First-principles data

Q: What does r2SCAN meta-GGA give for cubic perovskite SrSiO3?
A: The unit cell volume (Z = 1) is 48.95 Å³.

Task: estimate the r2SCAN meta-GGA result for Hg2In4Bi (P-1).
Answer: unit cell volume (7 atoms) 191.2 Å³

Task: estimate the r2SCAN meta-GGA result for Rb2Cd(CO3)2 (R-3m).
Answer: unit cell volume (hexagonal axes, Z = 3) 471.6 Å³ and volume per atom 14.29 Å³

Task: estimate the r2SCAN meta-GGA result for Ta2O5 (C2).
Answer: cell volume 157.1 Å³, number of atoms in the cell 14 and volume per atom 11.22 Å³